Q: What does r2SCAN meta-GGA give for Sc2GaAlO6 (P2_1/c)?
A: The unit-cell volume is 192.8 Å³, the number of formula units Z is 2 and the volume per atom is 9.640 Å³.

Q: What does r2SCAN meta-GGA give for β-Ca2SiO4 (P21/c)?
A: The unit-cell volume is 343.3 Å³ and the number of formula units Z is 4.

Task: estimate the HSE06 hybrid DFT result for NiPbO3 (R-3) (remark: doubtful: it relaxed to a cell whose proportions differ from the given one's by over 8%).
Answer: unit-cell volume (hexagonal axes, Z = 6) 502.3 Å³ and volume per atom 16.74 Å³

Q: What does r2SCAN meta-GGA give for Hf2Ta3Ge4 (P2_1/c)?
A: The unit-cell volume (Z = 2) is 308.9 Å³.